Compound  Space group  Theory  Smallest direct quasiparticle gap from G0W0 on top of HSE06 [eV]  Excess of the smallest direct quasiparticle bandgap over the fundamental one in one-shot GW from HSE06 [eV]
Cs2HgO4Sn  No. 82  G₀W₀@HSE06  3.44  0.00